Computed values

formula; space group; theory; unit cell volume [Å³]; number of formula units Z
alpha-PbO2-type SnO2; #60; DFT (r2SCAN); 143.1; 4